compound  space group  functional  remark  result
FePd3Ni12  P4/mmm  v2-sregTM  another spin order may be lower  magnetic moment per formula unit 12.20 μB
HfTe3O8  Ia-3  PBE0  -  magnetic moment per formula unit 0.00 μB
Tb4Se5  I4/m  r2SCAN meta-GGA  4f moments left out  total spin moment per formula unit 0.00 μB
HgTeO4  P2/c  HSE06 hybrid DFT  -  magnetic moment 0.00 μB per formula unit
Sc4NbV3Ir8Sb8  P-4  r2SCAN meta-GGA  -  total spin moment per formula unit 0.00 μB
LaLu3S4  I4/mmm  r2SCAN meta-GGA  -  net magnetic moment 0.00 μB per formula unit
Hg4MnSe4Te  I-4  HSE06 hybrid DFT  another spin order may be lower  total magnetic moment per formula unit 5.0 μB
TlMn2CrO6  Cm  r²SCAN+rVV10  the magnetic order is undecided  magnetic moment 3.0 μB/formula unit